## Ga2RhV5 (P-4m2)
r2SCAN meta-GGA results
atomic volume: 13.3 A^3/atom

## P2Te4Ti5 (R-3m)
r2SCAN+rVV10 results
atomic volume: 20.5 A^3/atom

## B2Co2Ta (I4/mmm), biaxially strained by -2.25% in the (110) plane
r2SCAN meta-GGA results
atomic volume: 9.2 A^3/atom

## AgGa4Pd (Fddd)
r2SCAN meta-GGA results
atomic volume: 17.7 A^3/atom